- Ca3Zn2Ge3 in Cmcm, share: 50: HSE06 with 50% exact exchange energy gap Eg from HSE06 with a mixing parameter of 50% 0.00 eV